DFT results

At the DFT (LDA) level, MoVC2 in P-3m1 shows a volume of the conventional unit cell of 38.01 Å³ and a number of atoms in the cell of 4.

According to rVV10, Pb3SO6 in Cmcm has a volume of the conventional unit cell of 732.7 Å³ and a number of atoms in the cell of 40.

According to DFT-HSE06, Pd4Zn3Al in I4/mmm has a volume of the conventional unit cell of 226.8 Å³ and a number of formula units Z of 2.

According to DFT-PBEsol, SnGeSi6 in P1 has a volume of the conventional unit cell of 526.3 Å³, a number of formula units Z of 3 and a volume per atom of 21.93 Å³.